## ordered Hf₀.₂₅Zr₀.₇₅CoPtIn (P4̄3m), parallel spins
r2SCAN results
remark: doubtful
atomic volume: 17.0 Å^3/atom

## alpha-AgGaO₂ (R3̄m)
r2SCAN results
mn* parallel to the (001) plane: 0.48 m0
electron m* (∥ c): 0.24 m0

## CeNCl (R3̄m)
r²SCAN+rVV10 results
main component Vzz of the EFG tensor at Cl: 1.22 ×10²¹ V/m²
EFG asymmetry parameter η at the Cl site: 0.00
size of the Cl NMR quadrupolar coupling CQ: 2.41 MHz
highest ν_NQR(Cl): 1.20 MHz

## ScGaAl2N4 (P3m1), at 6 GPa
r2SCAN results
remark: without LO-TO splitting
highest optical phonon frequency at Γ: 813 cm⁻¹

## Bi₂Mg₄O₉ (P3̄c1), Mg monovacancy, crystallographic site 4d, x/a = 1/3, y/b = 2/3, z/c = 0.31
r²SCAN with HSE06 band edges results
remark: further charges may be stable
zero-phonon line for hole capture in charge state 0: 1.49 eV
Franck–Condon shift for hole capture at charge 0: 0.72 eV
classical activation barrier to radiationless hole capture at a centre of charge 0: 0.21 eV
PL band maximum ħω_max for radiative capture of a VBM hole in charge state 0: 0.77 eV

## Cs₂SrCdSb₂ (Pmc2₁)
r²SCAN+rVV10 results
number of electrons in occupied 5p states per Cs atom: 5.9
centroid of the occupied Cs 5p PDOS (E_VBM = 0): -10.04 eV
number of electrons in occupied 4d states per Cd atom: 10
centroid of the occupied Cd 4d PDOS (E_VBM = 0): -8.69 eV
number of electrons in occupied 5s states per Sb atom: 1.8
centroid of the occupied Sb 5s PDOS (E_VBM = 0): -8.21 eV

## TaS₃ (101̄) [P2₁/m]/CdS (112̄0) [P6₃mc] junction
r²SCAN+rVV10 results
shortest distance across the interface: 3.09 Å
interfacial dipole shift: -0.22 eV

## diamond-cubic Ge (Fd3̄m), substitutional B impurity complexed with a substitutional Bi impurity
HSE06 results
binding energy (positive if bound) for Fermi energy at the valence band edge: 0.41 eV
binding energy (positive if bound) for Fermi energy at mid-gap: 0.41 eV
binding energy (positive if bound) for Fermi energy at the conduction band edge: 0.41 eV
binding energy (positive if bound) for neutral pair from neutral constituents: 1.16 eV